DFT results

Ga2Al4O9 [P-3c1]; r2SCAN; vibrational free energy F_vib at T = 50 K 86 meV atom⁻¹; vibrational free energy F_vib at T = 100 K 85 meV atom⁻¹; vibrational free energy F_vib at T = 200 K 81 meV atom⁻¹; vibrational free energy F_vib at T = 298 K 72 meV atom⁻¹; vibrational free energy F_vib at T = 600 K 10 meV atom⁻¹; vibrational free energy F_vib at T = 1000 K -124 meV atom⁻¹
Sr3Bi2 [R-3]; r2SCAN+rVV10; vibrational free energy F_vib at T = 50 K 14 meV atom⁻¹; vibrational free energy F_vib at T = 100 K 5 meV atom⁻¹; vibrational free energy F_vib at T = 200 K -29 meV atom⁻¹; vibrational free energy F_vib at T = 298 K -74 meV atom⁻¹; vibrational free energy F_vib at T = 600 K -258 meV atom⁻¹; vibrational free energy F_vib at T = 1000 K -563 meV atom⁻¹
Th3P4-type Th3Sb4; r2SCAN+rVV10; vibrational free energy F_vib at T = 50 K 19 meV atom⁻¹; vibrational free energy F_vib at T = 100 K 12 meV atom⁻¹; vibrational free energy F_vib at T = 200 K -16 meV atom⁻¹; vibrational free energy F_vib at T = 298 K -56 meV atom⁻¹; vibrational free energy F_vib at T = 600 K -222 meV atom⁻¹; vibrational free energy F_vib at T = 1000 K -503 meV atom⁻¹
titanite-type CaSi2O5 [#15]; r2SCAN; vibrational free energy F_vib at T = 50 K 94 meV atom⁻¹; vibrational free energy F_vib at T = 100 K 93 meV atom⁻¹; vibrational free energy F_vib at T = 200 K 89 meV atom⁻¹; vibrational free energy F_vib at T = 298 K 79 meV atom⁻¹; vibrational free energy F_vib at T = 600 K 18 meV atom⁻¹; vibrational free energy F_vib at T = 1000 K -115 meV atom⁻¹
GaPSe2S2 [#1]; r2SCAN+rVV10; vibrational free energy F_vib at T = 50 K 41 meV atom⁻¹; vibrational free energy F_vib at T = 100 K 38 meV atom⁻¹; vibrational free energy F_vib at T = 200 K 20 meV atom⁻¹; vibrational free energy F_vib at T = 298 K -7 meV atom⁻¹; vibrational free energy F_vib at T = 600 K -131 meV atom⁻¹; vibrational free energy F_vib at T = 1000 K -353 meV atom⁻¹
AlTaO4 [I41md]; r2SCAN; vibrational free energy F_vib at T = 50 K 78 meV atom⁻¹; vibrational free energy F_vib at T = 100 K 77 meV atom⁻¹; vibrational free energy F_vib at T = 200 K 71 meV atom⁻¹; vibrational free energy F_vib at T = 298 K 58 meV atom⁻¹; vibrational free energy F_vib at T = 600 K -15 meV atom⁻¹; vibrational free energy F_vib at T = 1000 K -166 meV atom⁻¹
PdPS [#60]; r2SCAN+rVV10; vibrational free energy F_vib at T = 50 K 50 meV atom⁻¹; vibrational free energy F_vib at T = 100 K 48 meV atom⁻¹; vibrational free energy F_vib at T = 200 K 35 meV atom⁻¹; vibrational free energy F_vib at T = 298 K 14 meV atom⁻¹; vibrational free energy F_vib at T = 600 K -90 meV atom⁻¹; vibrational free energy F_vib at T = 1000 K -285 meV atom⁻¹
SrRuVO6 [#143]; r2SCAN; vibrational free energy F_vib at T = 50 K 68 meV atom⁻¹; vibrational free energy F_vib at T = 100 K 66 meV atom⁻¹; vibrational free energy F_vib at T = 200 K 56 meV atom⁻¹; vibrational free energy F_vib at T = 298 K 39 meV atom⁻¹; vibrational free energy F_vib at T = 600 K -48 meV atom⁻¹; vibrational free energy F_vib at T = 1000 K -219 meV atom⁻¹